{"compound": "CuInS2", "space_group": "Pna21", "method": "r2SCAN", "magnetic moment [μB per formula unit]": 0.00}
{"compound": "Al1 In1 Mg1 S4", "space_group": "P3m1", "method": "r2SCAN+rVV10", "magnetic moment [μB per formula unit]": 0.00}
{"compound": "At2 Cs4 O1", "space_group": "Pbam", "method": "r2SCAN+rVV10", "magnetic moment [μB per formula unit]": 0.00}
{"compound": "CoPd5", "space_group": "R32", "method": "LDA", "magnetic moment [μB per formula unit]": 3.70}
{"compound": "F5 Ge1 Tl1", "space_group": "C2/c", "method": "r2SCAN", "magnetic moment [μB per formula unit]": 0.00}
{"compound": "RbCu4S3", "space_group": "P4/mmm", "method": "r2SCAN", "magnetic moment [μB per formula unit]": 0.00}
{"compound": "O8 Os2 P1 Tl1", "space_group": "C2", "method": "r2SCAN", "magnetic moment [μB per formula unit]": 0.00}
{"compound": "Cs4 Li1 Np3 O12", "space_group": "I4/mmm", "method": "r2SCAN+U", "magnetic moment [μB per formula unit]": 0.00}
{"compound": "CaMg2Au", "space_group": "Pnma", "method": "r2SCAN", "magnetic moment [μB per formula unit]": 0.00}
{"compound": "K1 O4 Pd3", "space_group": "Pm-3n", "method": "r2SCAN", "magnetic moment [μB per formula unit]": 0.00}
{"compound": "Pd1 Zn1 Zr6", "space_group": "I4/mmm", "method": "r2SCAN", "magnetic moment [μB per formula unit]": 0.00}
{"compound": "Al5 Ir1 Ni2 Ru1", "space_group": "Pmm2", "method": "PBEsol", "remark": "another spin order may be lower", "magnetic moment [μB per formula unit]": 0.89}